Calculated properties

crystal & symmetry & case & method & remark & result \\
\hline
BaGeSi3O9 & P-6c2 & La_Ba defect & HSE06 hybrid DFT & - & (+1/−1) transition level above the valence band 4.90 eV; (+1/−1) transition level below the conduction band 1.10 eV \\
NiMoGe & Pnma & - & r2SCAN meta-GGA & - & formation energy -0.19 eV atom⁻¹ \\
BiAgCaSr & F-43m & - & r2SCAN+rVV10 & - & formation energy -0.69 eV atom⁻¹ \\
Ga3AlPAs2Sb & P1 & - & HSE06 hybrid DFT & - & formation energy -0.43 eV atom⁻¹ \\
PdSrBaO3 & C2/m & - & r2SCAN+SOC & The undoped crystal's own electrons and holes change the coefficient by 10 μV/K or more up to 10¹⁹ per cm³ at 600 K and up to 10²⁰ at 900 K, and the second set's often at heavier doping and lower temperature too. Those values, of which some even have their sign reversed, hang on the gap, and on giving electrons and holes the same relaxation time. r2SCAN usually makes a gap too narrow. HSE06 gives these bands a gap of 2.01 eV & σ/τ (undoped, 300 K) 0.00019 ×10¹⁸ per Ω m s; σ/τ (undoped, 600 K) 0.11 ×10¹⁸ per Ω m s; σ/τ (undoped, 900 K) 1.1 ×10¹⁸ per Ω m s \\
NaLi3B4C4 & P-3m1 & (0001) surface & r2SCAN+rVV10 & - & vacuum work function 3.13 eV \\
AuCuRhSc & Pmmm & - & r2SCAN meta-GGA & metallic, and in good metals electrons carry most of the heat & Wiedemann–Franz electronic thermal conductivity at 300 K 90 W/m-K; Pugh's ratio B/G 2.33; P-wave velocity VP 4.76 km s⁻¹; speed of sound (transverse waves) 2.49 km s⁻¹; average sound speed v_avg 2.78 km s⁻¹; θD 334 K; κph,min 0.88 W/m-K \\
SnSc2 & P63/mmc & - & HISS & - & lowest q = 0 optical phonon frequency ν_opt (minus sign if imaginary) 86.37 cm-1 \\